Simulation summary

Task: estimate the r²SCAN result for N6 W1 Zr3 (No. 36).
Answer: dominant Raman mode frequency 931 1/cm, area % of the strongest Raman peak 19, Raman scattering efficiency of the most intense mode 1300 ×10⁻⁹ per cm per sr, Raman scattering efficiency integrated over the whole spectrum 7200 ×10⁻⁹ per cm per sr and average ion-clamped dielectric constant 8.71

Task: estimate the r2SCAN+rVV10 and r2SCAN result for Al1 In1 Se4 Zn1 (No. 82).
Answer: dominant Raman mode frequency 140 1/cm, area % of the strongest Raman peak 58, Raman scattering efficiency of the most intense mode 3300 ×10⁻⁹ per cm per sr, Raman scattering efficiency integrated over the whole spectrum 5700 ×10⁻⁹ per cm per sr and average ion-clamped dielectric constant 6.34

Q: What does r²SCAN give for F1 Nb1 O4 Zr1 (No. 17)?
A: The dominant Raman mode frequency is 813 1/cm, the area % of the strongest Raman peak is 30, the Raman scattering efficiency of the most intense mode is 520 ×10⁻⁹ per cm per sr, the Raman scattering efficiency integrated over the whole spectrum is 1700 ×10⁻⁹ per cm per sr and the average ion-clamped dielectric constant is 4.27.

Task: estimate the r2SCAN+rVV10 and r2SCAN result for MgHgSe2 (Pmn21).
Answer: dominant Raman mode frequency 50 1/cm, area % of the strongest Raman peak 39, Raman scattering efficiency of the most intense mode 1400 ×10⁻⁹ per cm per sr, Raman scattering efficiency integrated over the whole spectrum 3500 ×10⁻⁹ per cm per sr and average ion-clamped dielectric constant 6.69

Q: What does r²SCAN give for Ca3 N3 V1 (No. 63)?
A: The dominant Raman mode frequency is 776 1/cm, the area % of the strongest Raman peak is 42, the Raman scattering efficiency of the most intense mode is 1500 ×10⁻⁹ per cm per sr, the Raman scattering efficiency integrated over the whole spectrum is 3700 ×10⁻⁹ per cm per sr and the average ion-clamped dielectric constant is 7.39.

Task: estimate the r2SCAN+rVV10 and r2SCAN result for NaCl·2H₂O (No. 14).
Answer: dominant Raman mode frequency 3530 1/cm, area % of the strongest Raman peak 24, Raman scattering efficiency of the most intense mode 59 ×10⁻⁹ per cm per sr, Raman scattering efficiency integrated over the whole spectrum 250 ×10⁻⁹ per cm per sr and average ion-clamped dielectric constant 2.21

Task: estimate the r²SCAN result for Ca1 O13 Si3 Y4 (No. 173).
Answer: dominant Raman mode frequency 870 1/cm, area % of the strongest Raman peak 18, Raman scattering efficiency of the most intense mode 31 ×10⁻⁹ per cm per sr, Raman scattering efficiency integrated over the whole spectrum 180 ×10⁻⁹ per cm per sr and average ion-clamped dielectric constant 3.39

Task: estimate the r²SCAN result for In1 Mg2 N4 Ta1 (No. 121).
Answer: dominant Raman mode frequency 563 1/cm, area % of the strongest Raman peak 34, Raman scattering efficiency of the most intense mode 240 ×10⁻⁹ per cm per sr, Raman scattering efficiency integrated over the whole spectrum 700 ×10⁻⁹ per cm per sr and average ion-clamped dielectric constant 5.28